Computed values

* LaZnSbO [#129]: PET-OMat-S+D3(BJ) (machine-learned potential) unit-cell volume (8 atoms) 164.6 Å³
* HfNb₂C₂N [#156]: r2SCAN-L unit-cell volume (Z = 1) 68.96 Å³, volume per atom 11.49 Å³